Simulation summary

the Ca-Mg-In compound Ca3Mg2In [Cmmm] was studied in r²SCAN, where its reflectance (450 nm) equals 61 %, its reflectance (550 nm) equals 63 %, its reflectance (633 nm) equals 58 % and its reflectance (650 nm) equals 57 %.